ScNiSr₃O₆ (space group C2/c) was studied in r2SCAN+U, where its net magnetic moment equals 0.09 μB/atom.